DFT results

La2Pt6GaSi [Pmmn] by r2SCAN meta-GGA → Re εr at 633 nm wavelength -1.2, imaginary permittivity ε″ at 633 nm 19